Computed values

4H-silicon carbide in P6$_{3}$mc, Mg$_{\mathrm{i}}$, in the growth environment that most promotes this defect / r²SCAN with HSE06 band edges (remark: further charges may be stable) / formation energy in the +2 charge state with the Fermi level at the valence band maximum: 1.99 eV / formation energy in the +1 charge state with the Fermi level at the valence band maximum: 4.94 eV / formation energy in the 0 charge state with the Fermi level at the valence band maximum: 8.04 eV
MgPdPtZr in F$\bar{4}$3m / HSE03 / calculated band-gap energy: 0.00 eV
C4H10ClNO3 in P21 / r²SCAN+rVV10 / C46: 1.0 GPa
Al$_{2}$Co$_{9}$Y in P4/mbm / r2SCAN meta-GGA / D(E$_{F}$): 0.96 per eV per atom
Hf$_{4}$C$_{2}$S in R$\bar{3}$m / r2SCAN meta-GGA / interband ε$_{2}$ at 3 eV: 9.9 / interband ε$_{2}$ at 5 eV: 9.1
Ti$_{4}$HfPb$_{5}$O$_{15}$ in Cm / r2SCAN meta-GGA / mean atoms-in-molecules (AIM) charge on Pb: 1.42 e / mean atoms-in-molecules (AIM) charge on Hf: 2.65 e / mean atoms-in-molecules (AIM) charge on Ti: 2.30 e / mean atoms-in-molecules (AIM) charge on O: -1.26 e
La$_{2}$CaSb$_{2}$ in P4/mbm / r²SCAN+rVV10 / optical absorption per unit volume of a small spherical particle in water between 400 and 700 nm: 12 μm²/μm³ / optical absorption per unit volume of a small spherical particle in water between 700 and 1350 nm: 6.0 μm²/μm³
Bi$_{2}$In$_{6}$Ca$_{3}$Sb in C2/m / DFT (PBEsol) / cell volume per atom: 26.6 A^3/atom
GaTeBr in Cmc2$_{1}$ / HSE06+D3 / net magnetization: 0.00 μB/atom
spinel MgY$_{2}$S$_{4}$ / a fit to the RPA's screening (on r²SCAN's bands) / screening wavenumber: 1.24 Å⁻¹
WMoSe2S2 in P-6m2 / r²SCAN+rVV10 / ab-plane hole mass: 0.71 m_0 / hole effective mass along the c axis: 1.1 m_0
AuCa$_{2}$Si$_{3}$ in Fmmm / r2SCAN meta-GGA / bare intraband plasma frequency ħω_p: 2.05 eV / smallest principal Drude plasma energy ħω_p: 1.68 eV / lowest bulk plasmon energy: 13.48 eV / solar-weighted absorptance of an optically thick sample: 58 % / luminous transmittance of a 10 nm thick film: 24 % / hyperbolic window width: 0.00 eV
KWO(P2O7) in P21/c / r²SCAN+U / magnetic moment at the W site: 0.35 μB
Pt$_{2}$TaSe$_{3}$Te$_{3}$ in Cm / HSE06 hybrid DFT / electronic density of states near the Fermi level (within about 0.2 eV): 0.362 states/eV per atom
PaAu$_{2}$Cs$_{2}$Te$_{4}$ in C2/m / r²SCAN+rVV10 / magnitude of the Pa spin magnetic moment with spin-orbit coupling: 0.95 μB
pyrargyrite (Ag3SbS3) in R3c, holes / HSE06+SOC / Seebeck coefficient α for a doping density of 1e+18/cm³ at 900 K: 553 μV/K / Seebeck coefficient α for a doping density of 1e+19/cm³ at 900 K: 357 μV/K / Seebeck coefficient α for a doping density of 1e+20/cm³ at 900 K: 173 μV/K